Crystal  Space group  Method  Result
V3Pb4O13Se  R3m  PBE+U  volume of the conventional unit cell (hexagonal axes, 63 atoms) 815.8 Å³
AuNbF6  Fm-3m, #225  SCAN+rVV10  volume of the conventional unit cell (32 atoms) 660.0 Å³